Computed values

ordered SnSSe0.5Te0.5 in Pm; PBEsol; unit cell volume: 153.8 Å³; number of atoms in the cell: 6; volume per atom: 25.64 Å³
ordered Hf0.875Ti0.125O2 in P1; HSE06; unit-cell volume: 265.2 Å³; number of atoms in the cell: 24; volume per atom: 11.05 Å³
GeSiCSn in Cc; HSE06; cell volume: 283.7 Å³; number of formula units Z: 4
AsSc3Te2 in R-3m; PBEsol; cell volume (hexagonal axes, 18 atoms): 410.9 Å³
KH in Fm-3m; MACE-MPA-0 (machine-learned potential); unit cell volume (8 atoms): 180.7 Å³
Ag2ClF2 in Fddd; r2SCAN; conventional cell volume (Z = 8): 672.9 Å³
GeHgS in Pmn21; r2SCAN+rVV10; volume of the conventional unit cell: 293.8 Å³; number of formula units Z: 4; volume per atom: 24.48 Å³
PtSe6SnTi in P3m1; rVV10; conventional cell volume: 215.4 Å³; number of atoms in the cell: 9